Task: estimate the DFT (PBEsol) result for L12 ZrAl3 [Pm-3m].
Answer: K_0 109 GPa

Q: What does r2SCAN meta-GGA give for PuRh [Cmcm]?
A: The mass density is 13.52 g cm⁻³, the cohesive energy (E_coh) is 4.97 eV/atom and the total density of states (TDOS) at E_F is 1.04 per eV per atom.

Task: estimate the PET-MAD-S 1.6 (machine-learned potential) result for full-Heusler LiPd₂Ge.
Answer: volume per atom 13.7 Å³/atom

Task: estimate the r2SCANh result for CsLu3O5 [C2/m].
Answer: formation energy per atom -3.34 eV/atom

Q: What does DFT (PBE) give for a 2D sheet of SnSSe (-1.6% in-plane biaxial strain) (remark: doubtful)?
A: The ionization potential (IP) is 6.42 eV.

Task: estimate the HSE06 hybrid DFT result for Mg2ThBr6 [P3m1].
Answer: calculated VBM–CBM gap 0.67 eV

Task: estimate the HSE06+D3 result for Bi₂Se₃ [Pnma].
Answer: formation energy per atom -0.42 eV/atom
When Bi2Se3 (R-3m) is measured, the formation enthalpy is -33.9 kcal/mol, or -0.294 eV/atom (298 K, free-energy function of solid estimated, Knudsen effusion).

Task: estimate the HSE06 hybrid DFT result for K₂NaInP₂ [Ibam].
Answer: calculated E_g (direct) 1.90 eV

Task: estimate the r2SCAN meta-GGA result for NaCu₂S₂ [R3m] (wavelength: 633, thickness: 10).
Answer: red–green coordinate a* -7, b* component in CIE L*a*b* color space 4, chroma √(a*² + b*²) 8, solar absorptivity of a planar surface 58 %, visible light transmission (VLT) at 10 nm film thickness 85 % and width of the spectral range with hyperbolic behavior 0.86 eV

Task: estimate the r2SCAN meta-GGA result for AuGa₈ [I4/mmm].
Answer: mass density 7.92 g cm⁻³, cohesive energy (E_coh) 2.81 eV/atom and total density of states (TDOS) at E_F 0.344 per eV per atom

Q: What does r2SCAN meta-GGA give for AgMnVO₄ [Pc]?
A: The volume per atom is 16.1 Å³/atom.

Q: What does r2SCAN meta-GGA give for LaRu₂Si₂ [I4/mmm]?
A: The mass density is 7.38 g cm⁻³, the formation energy with respect to competing phases is -106 meV/atom, the cohesive energy (E_coh) is 6.12 eV/atom and the total density of states (TDOS) at E_F is 0.37 per eV per atom.

Task: estimate the DFT (PBEsol) result for PdRuGe [F4̄3m].
Answer: lowest optical-branch frequency at the BZ center (negative for an imaginary mode) 200.2 cm⁻¹, electron-phonon coupling constant λ 0.315 and electron mean free path λ (300 K) 7.682 nm

Q: What does DFT (PBE) give for rock-salt HfN [Fm3̄m]?
A: The K_0 is 273 GPa.
In the lab, it shows a bulk modulus of 306 GPa (rock salt).

Task: estimate the HSE (32% exact exchange) result for selenium in Al₃₉Ga₉N₄₈.
Answer: formation energy ΔE_f from strain-free parent binaries 6 meV per cation

Q: What does r2SCAN meta-GGA give for BaV3Te3 [P21/m]?
A: The mass density is 6.11 g cm⁻³ and the cohesive energy (E_coh) is 4.19 eV/atom.